Simulation summary

Formula & Symmetry & System & Functional & Result & lab value \\
\hline
SrLaMnWO6 & I-4 & - & a test of r²SCAN+U's magnetic order (no splitting calculated) & HSE06 mean altermagnetic band splitting 0.000 eV & - \\
ZrSiC2 & P3m1 & - & DFT (LDA) & lowest zone-center optical phonon frequency (negative if imaginary) 171.3 cm-1 & - \\
Cs$_{2}$CdSn intermetallic & #63 & no spin & DFT-r2SCAN & mass per unit volume 4.41 g/cc; cohesive energy per atom 1.72 eV atom⁻¹ & - \\
potassium titanium tin oxide K$_{2}$Ti$_{2}$Sn$_{2}$O$_{7}$ & #164 & - & DFT-HSE06 & computed E$_{g}$ (direct) 3.37 eV & - \\
calcium scandium sulfide CaSc$_{2}$S$_{4}$ & #63 & - & r²SCAN+rVV10 & heat of formation -2.29 eV atom⁻¹ & - \\
Al$_{3}$PSb$_{2}$ & #119 & - & PET-OMAD-S (machine-learned potential) & compression modulus 60 GPa & - \\
BeAl3 & Pm-3m & - & r²SCAN with the coupling to phonons & linear specific heat coefficient at the r2SCAN level 5.47 mJ/(mol K²) & - \\
barium cobalt oxide Ba$_{2}$Co$_{2}$O$_{5}$ & #15 & - & r²SCAN+U & mass per unit volume 5.41 g/cc & - \\
ordered W$_{0.5}$Mo$_{0.5}$O$_{3}$ & #129 & +1% biaxial strain in the (110) plane, other dimensions held & DFT-PBE & computed electronic band gap 0.39 eV & - \\
CaB$_{2}$C$_{2}$ & #127 & - & DFT-r2SCAN & computed electronic band gap 0.00 eV & - \\
cesium potassium iron fluoride Cs$_{4}$K$_{3}$Fe$_{2}$F$_{11}$ & #139 & - & r²SCAN+U & largest site-resolved magnetic moment 3.42 μ_B; magnetization 0.00 T; energy of the lowest non-ferromagnetic order relative to the ferromagnetic state -35 meV per magnetic atom & - \\
cubic zinc(II) sulfide & - & -1.5% biaxial strain in the (001) plane & DFT-PBEsol & harmonic average of the effective mass of holes over crystal directions 0.355 m0; energy difference ΔE with respect to the unstrained lattice 2.801 meV/atom; ⟨σ$_{∥}$⟩ (tension positive) -1.468 GPa & unstrained ZnS (zincblende, F-43m): hole mass = 0.59 m_e (300 K) \\
SrAuGeH & #156 & - & PBEsol with the coupling to phonons & electronic specific heat coefficient γ 4.33 mJ/(mol K²) & - \\
Rh$_{2}$CuAl intermetallic & #25 & - & DFT-PBEsol & lowest zone-center optical phonon frequency (negative if imaginary) 111.6 cm-1; electron-phonon interaction constant lambda 0.250; electron mean free path at 300 K 10.21 nm & - \\
Gd$_{3}$Au$_{4}$Bi$_{4}$ intermetallic & #215 & - & DFT-r2SCAN & heat of formation -0.62 eV atom⁻¹ & - \\
CePd4In3 & P4/mmm & - & DFT-PBE & atomic volume 19.6 Å³/atom & - \\
Na2SnO3 & C2/m & - & DFT-PBE & mass per unit volume 4.67 g/cc; energy relative to competing phases -79 meV/atom; cohesive energy per atom 4.16 eV atom⁻¹ & - \\
LiMgSCl & #26 & - & r²SCAN, of the electrons alone, at long wavelengths & n 1.743; birefringence 0.061 & - \\
lithium iron oxide LiFe$_{3}$O$_{5}$ & #1 & - & DFT-r2SCAN & mass per unit volume 3.70 g/cc; cohesive energy per atom 5.01 eV atom⁻¹ & - \\
Tl2Be5S6 & P-4m2 & - & DFT-r2SCAN & magnetization M 0.00 μB per atom & - \\
HfNb$_{2}$CN$_{2}$ & #71 & (001) surface plane, 18.8 Å film & DFT-PBEsol & workfunction 3.35 eV & - \\
sodium metaborate & #167 & - & DFT-HSE06 & computed electronic band gap 6.04 eV & - \\
Nb4CuSn2B & I4/mcm & - & DFT-PBEsol & magnetization M 0.00 μB per atom & - \\
barium calcium germanide BaCaGe & #62 & - & DFT-r2SCAN & static dielectric constant κ 29.7 & - \\